DFT results

Sr2Pd3AuZn4 (P-4m2) by DFT (r2SCAN) -> N(EF) including spin-orbit coupling 0.36 per eV per atom
Zn2InSb2 (I4/mmm) by r²SCAN+rVV10 -> N(EF) including spin-orbit coupling 0.32 per eV per atom
Nb2AuB2 (Cmmm) by DFT (r2SCAN) -> N(EF) including spin-orbit coupling 0.36 per eV per atom
HgSn3SbAs (P2_1/m) by r²SCAN+rVV10 -> N(EF) including spin-orbit coupling 0.40 per eV per atom